When D019 Mg0.75Cd0.25 is calculated with phonons alone in r²SCAN, at 300 K, the mean free path of electrons at 300 K in r2SCAN is 22.8 nm.
When YbGaAl (P6_3mc, No. 186) is calculated with phonons alone in r²SCAN, at 300 K, the mean free path of electrons at 300 K in r2SCAN is 24.3 nm.
When UZr2C3 (Immm, No. 71) is calculated with phonons alone in r²SCAN, at 300 K, the mean free path of electrons at 300 K in r2SCAN is 8.3 nm.
When Ti3VC4 (Pm-3m, No. 221) is calculated with phonons alone in r²SCAN, at 300 K, the mean free path of electrons at 300 K in r2SCAN is 5.3 nm.